When the (1 0 0) face of monoclinic HgGeSe (#12) (Hg termination above Hg and, on the other side, Ge termination above Se) is calculated with r²SCAN+rVV10, the azimuthally averaged mean surface stress (tensile > 0) is -0.1 N/m.